Calculated properties

Mg3Zn3Se5O (R32) by PBEsol → conventional cell volume (hexagonal axes) 768.9 Å³, number of formula units Z 3, volume per atom 21.36 Å³
Ge1 O4 V1 (Cmmm) by PBE → cell volume V 119.2 Å³, number of formula units Z 2, volume per atom 9.937 Å³
V-Al-Ga compound V₆AlGa (P4̄m2) by PET-OMat-S (machine-learned potential) → unit cell volume 221.3 Å³, number of atoms in the cell 16
defect chalcopyrite CdIn₂Te₄ by PBE → cell volume V (14 atoms) 521.4 Å³, volume per atom 37.24 Å³
Ge1 S1 Se1 (P4̄) by r2SCAN+rVV10 → cell volume 301.1 Å³, number of formula units Z 4, volume per atom 25.09 Å³
Ti-Rh-Ag compound Ti₄RhAg (P4/mmm) by r2SCAN → conventional cell volume (6 atoms) 97.44 Å³
Sc₂Au₂SnGe (scandium gold tin germanide) (P4̄m2) by PET-OMat-S (machine-learned potential) → conventional cell volume 131.4 Å³, number of atoms in the cell 6
LiBiO₃ (lithium bismuth oxide) (R3̄) by PBE → unit-cell volume (hexagonal axes, Z = 6) 391.4 Å³
Cs2AgGaF6 (Fm-3m) by PBEsol → unit cell volume (40 atoms) 670.4 Å³
AgMgGaSe₃ (silver magnesium gallium selenide) (P2₁) by HSE06 → cell volume 614.4 Å³, number of atoms in the cell 24
Pb6 S2 Se3 Te1 (P2) by r2SCAN → conventional cell volume 356.3 Å³, number of atoms in the cell 12, volume per atom 29.69 Å³
hcp Co (P6₃/mmc) by PET-OMat-S (machine-learned potential) → unit cell volume 21.58 Å³, number of atoms in the cell 2
Cl1 F1 Na2 (P4/mmm) by r2SCAN → volume of the unit cell (Z = 1) 71.39 Å³
Sn₃MoO₆ (tin molybdenum oxide) (Pc) by r2SCAN+rVV10 → conventional cell volume 1246 Å³, number of formula units Z 8, volume per atom 15.57 Å³
Ru₂CoPdSi₈ (ruthenium cobalt palladium silicide) (R3m) by SevenNet-l3i5 (machine-learned potential) → unit-cell volume (hexagonal axes, 36 atoms) 526.4 Å³, volume per atom 14.62 Å³
B3 Na2 Si1 (R3̄m) by r2SCAN → cell volume V (hexagonal axes, 36 atoms) 530.3 Å³, volume per atom 14.73 Å³